Compound	Space group	System	Theory	Remark	Result
CaAl4O7	C2/c	N on O's site, site 8f at 0.19 0.44 0.08	r2SCAN with HSE06 band edges	-	unpaired-electron count n_unp at a net charge of +2 1; unpaired-electron count n_unp at a net charge of +1 0.00; unpaired-electron count n_unp at a net charge of 0 1; unpaired-electron count n_unp at a net charge of -1 0.00
indium nitrate	Cc	point defect V_O, site 4a at 0.52 0.47 0.71	r2SCAN with HSE06 band edges	further charges may be stable	unpaired-electron count n_unp at a net charge of +1 1; unpaired-electron count n_unp at a net charge of 0 0.00